Calculated properties

Task: estimate the r²SCAN+rVV10 result for C7H7BrSe (space group Pna21).
Answer: energy above hull 165 meV/atom, cohesive energy 4.65 eV/atom and density 2.23 g/cm³

Task: estimate the r²SCAN+rVV10 result for sulfurous anhydride (space group Aea2).
Answer: shear modulus 6 GPa and Young's modulus 16 GPa

Q: What does r²SCAN shifted to the HSE06 gap give for thulium orthotantalate (space group P2/c)?
A: The refractive index at long wavelengths is 2.04, the electronic permittivity is 4.17, the refractive index at 589 nm is 2.08, the birefringence at long wavelengths is 0.106, the birefringence at 589 nm is 0.114 and the Abbe number is 44.

Task: estimate the DFT-HSE06 result for Gd7YO12 (space group I212121).
Answer: electronic permittivity 3.67, refractive index 1.92, birefringence 0.000, reflectance below the gap 0.099 and electronic polarisability 35.2 Å³ per formula unit

Q: What does DFT-PBEsol give for NbCo6Ti5 (space group Cmmm) (at p = 2 GPa)?
A: The spin polarisation near the Fermi level is 7.76 % and the largest spin moment on one atom is 0.763 μB.

Q: What does DFT-r2SCAN give for a neutral missing tungsten atom in kiddcreekite Cu6SnWS8 (at the W-rich extreme)?
A: The formation energy is 4.34 eV.

Task: estimate the r²SCAN+rVV10 result for Rb3Na3CdBr8 (space group R-3m).
Answer: distance to the next valence band 0.00 eV

Task: estimate the r²SCAN with HSE06's shift result for a-Al2O3-SiO2 (molar ratio 43.9:56.1) (remark: a learned potential made the glass).
Answer: theoretical Tauc gap 6.058 eV and refractive index at 633 nm 1.575

Task: estimate the r²SCAN+rVV10 result for Fr2TlBiI6 (space group Fm-3m).
Answer: distance to the next valence band 1.17 eV

Q: What does DFT-r2SCAN give for PuOsB4 (space group Pbam)?
A: The electrons per atom (filled shells, Pu 6d) is 2.4, the band centre from the Fermi level (filled shells, Pu 6d) is -4.94 eV, the electrons per atom (filled shells, Pu 5f) is 5.3, the band centre from the Fermi level (filled shells, Pu 5f) is -1.09 eV, the electrons per atom (filled shells, Os 5d) is 6.6 and the band centre from the Fermi level (filled shells, Os 5d) is -3.71 eV.

Task: estimate the r²SCAN+U result for a (001) slab of CsMnF4 (space group P4/n) (top layer a half-occupied layer of Cs, then Cs).
Answer: outer atoms move out from slab middle (Cs) -0.64 Å

Q: What does DFT (LDA) give for TaMo2N (space group C2/m)?
A: The density of states within about 0.2 eV of the Fermi level is 0.554 states/eV per atom and the mean Fermi velocity is 4.874 10⁵ m/s.

Task: estimate the DFT-r2SCAN result for K2Pb2Ge2O7 (space group P-3).
Answer: energy above hull 0.0 meV/atom, cohesive energy 4.45 eV/atom, density 5.43 g/cm³ and formation energy with spin-orbit coupling -1.728 eV/atom

Q: What does DFT-HSE06 give for Zn2RhF8 (space group C2/m)?
A: The theoretical least direct gap is 2.19 eV.

Q: What does WC give for VNi2Al3 (space group P4/mmm)?
A: The theoretical band gap is 0.00 eV.

Q: What does DFT-r2SCAN give for TiCoP (space group Pnma) (remark: metallic, and in good metals electrons carry most of the heat)?
A: The bulk over shear modulus is 1.59, the longitudinal sound speed is 8.08 km/s, the transverse sound speed is 4.73 km/s, the mean sound speed is 5.24 km/s, the Debye temperature is 682 K and the minimum lattice thermal conductivity is 1.9 W/(m K).

Task: estimate the DFT-PBEsol result for In4AlAsBi4 (space group R3m).
Answer: bulk modulus 39 GPa

Q: What does DFT-r2SCAN give for CdSbAsO5 (space group P-1)?
A: The mean electron effective mass is 1.10 electron masses.

Task: estimate the r²SCAN+rVV10 with HSE06 band edges result for interstitial Se in Cd4TeSe3 (space group Pmm2) (in the growth that favours it most) (remark: further charges may be stable).
Answer: formation energy with Fermi level in mid gap 1.94 eV

Q: What does DFT-r2SCAN give for SrNiPdP2 (space group I-4m2)?
A: The mean Bader basin volume (Sr) is 16.2 Å³, the mean Bader basin volume (Ni) is 13.0 Å³, the mean Bader basin volume (Pd) is 17.2 Å³ and the mean Bader basin volume (P) is 18.1 Å³.

Q: What does r²SCAN+U+rVV10 give for CuC3H2O4·H2O (space group Pmn21)?
A: The barrier to sliding is 4.66 meV/Å² and the barrier to sliding, at the harder gap if there are two is 4.66 meV/Å².

Q: What does DFT-r2SCAN give for TaMn2B4 (space group Immm) (remark: without LO-TO splitting)?
A: The highest zone-center phonon frequency is 807 cm⁻¹.

Task: estimate the r²SCAN+rVV10 result for the zircon-type GdVO4(100)/trigonal InSiTe3(0001) interface.
Answer: work of separation 0.32 J/m², shortest distance across 3.16 Å and interface dipole 0.14 eV

Task: estimate the DFT-HSE06 result for C14H18N2Ni2O14 (space group P-1).
Answer: sizes of the largest moments within atomic spheres (Ni) 1.71 μB

Task: estimate the DFT-r2SCAN result for dimolybdenum nitride (space group P63/mmc).
Answer: vibrational free energy (50 K) 56 meV/atom, vibrational free energy (100 K) 55 meV/atom, vibrational free energy (200 K) 45 meV/atom, vibrational free energy (298 K) 27 meV/atom, vibrational free energy (600 K) -66 meV/atom and vibrational free energy (1000 K) -246 meV/atom

Task: estimate the r²SCAN+rVV10 result for Bi3TeS2 (space group P-3m1).
Answer: interband ε2 (0.5 eV) 11, interband ε2 (0.75 eV) 6.9, interband ε2 (1 eV) 6.7, interband ε2 (1.25 eV) 7.5, interband ε2 (1.5 eV) 8.5 and interband ε2 (2 eV) 16

Task: estimate the r²SCAN+SOC result for Ca2PbBr6 (space group C2/m).
Answer: valence spin splitting 0.00 meV, valence spin splitting coefficient α 0.00 eV Å, conduction spin splitting 0.00 meV and conduction spin splitting coefficient α 0.00 eV Å

Task: estimate the Boltzmann equation in r²SCAN+rVV10 result for Mg3HgTe4 (space group P-43m).
Answer: share of the lattice thermal conductivity that is tunnelling between modes at 300 K by the Boltzmann equation in r2SCAN 3.84 %, ratio of the best direction's lattice thermal conductivity to the worst's at 300 K by the Boltzmann equation in r2SCAN 1.00, lattice thermal conductivity in its worst direction at 300 K by the Boltzmann equation in r2SCAN 2.26 W/(m K), mean width of the phonons, as a share of their frequency, at 300 K by the Boltzmann equation in r2SCAN 1.91 % and mean lattice thermal conductivity in r2SCAN with dispersion forces at 300 K 2.26 W/(m K)

Task: estimate the DFT-r2SCAN result for HfCoCuGa (space group F-43m).
Answer: Curie Weiss temperature -269 K and magnon bandwidth 146 meV

Q: What does DD-PBE0 give for Rb2Li2CaZnSe4 (space group C222)?
A: The theoretical smallest direct gap is 3.987 eV.

Task: estimate the DFT-r2SCAN result for TiNbZnSn (space group Pmmm).
Answer: states at the Fermi level 0.48 per eV per atom

Task: estimate the r²SCAN+SOC result for AgAlSiTe4 (space group I-4).
Answer: undoped conductivity over relaxation time (a, 600 K) 3.3e-05 ×10¹⁸ per Ω m s, undoped conductivity over relaxation time (a, 900 K) 0.0030 ×10¹⁸ per Ω m s, undoped conductivity over relaxation time (c, 600 K) 4.3e-05 ×10¹⁸ per Ω m s and undoped conductivity over relaxation time (c, 900 K) 0.0042 ×10¹⁸ per Ω m s